Calculated properties

PBEsol, quasi-harmonic to first order run on ZrTaN2 (space group P63/mmc) finished: PBEsol coefficient of linear thermal expansion (CLTE) at 300 K, averaged over the three axes = 5.9 10⁻⁶/K, average αL (PBEsol, 300–1000 K) = 7.1 10⁻⁶/K, GGA-PBEsol mean Grüneisen coefficient at 300 K = 1.83
PBEsol, quasi-harmonic to first order run on KGaO2 (space group P212121) finished: PBEsol coefficient of linear thermal expansion (CLTE) at 300 K, averaged over the three axes = 17.3 10⁻⁶/K, average αL (PBEsol, 300–1000 K) = 18.8 10⁻⁶/K, GGA-PBEsol mean Grüneisen coefficient at 300 K = 1.36
PBEsol, quasi-harmonic to first order run on Tl3Pb (space group Pm-3m) finished: PBEsol coefficient of linear thermal expansion (CLTE) at 300 K, averaged over the three axes = 27.9 10⁻⁶/K, GGA-PBEsol mean Grüneisen coefficient at 300 K = 2.29
PBEsol, quasi-harmonic to first order run on orthorhombic intermetallic LiHg2Cd (space group #63) finished: PBEsol coefficient of linear thermal expansion (CLTE) at 300 K, averaged over the three axes = 33.2 10⁻⁶/K, GGA-PBEsol mean Grüneisen coefficient at 300 K = 2.36